Simulation summary

Task: estimate the HSE06 result for Sn on Bi's site in Bi2O2(TeO3) (space group Aem2) (site 4c at 0.38 0.25 0.48).
Answer: ε(−1/+1) − Ev 2.25 eV and Ec − ε(−1/+1) 0.89 eV

Q: What does r2SCAN give for ZrNbC (space group Pnma)?
A: The G is 110 GPa and the Young's modulus is 275 GPa.

Task: estimate the r2SCAN + SOC result for holes in CaGe(PO4)2 (space group C2/c).
Answer: peak thermoelectric power factor per relaxation time at room temperature 9.2 ×10¹⁰ W/(m K² s), peak thermoelectric power factor per relaxation time at 600 K 22 ×10¹⁰ W/(m K² s) and peak thermoelectric power factor per relaxation time at 900 K 29 ×10¹⁰ W/(m K² s)

Q: What does HSE06 + SOC give for electrons as charge carriers in barium gallate (BaGa2O4) (space group Cmc2_1)?
A: The thermoelectric power (TEP) at room temperature with doping of 1e+18 per cubic centimetre is -367 uV/K, the thermoelectric power (TEP) at room temperature with doping of 1e+19 per cubic centimetre is -180 uV/K and the thermoelectric power (TEP) at room temperature with doping of 1e+20 per cubic centimetre is -52 uV/K.

Task: estimate the r2SCAN+U result for Sr2V3O9 (space group P21/c).
Answer: shortest V–O distance 1.65 Å and shortest Sr–O distance 2.54 Å

Q: What does r2SCAN give for the (11-1) surface of CaVO3 (space group C2/m) (ending in half a plane of CaO over O)?
A: The WF is 4.20 eV.

Q: What does GFN1-xTB (tight binding) give for Al3Ga2As5 (space group R3m)?
A: The volume is 22.6 A^3/atom.

Task: estimate the r2SCAN+U result for Sr2NiAsO6 (space group Fm-3m).
Answer: computed Eg 0.00 eV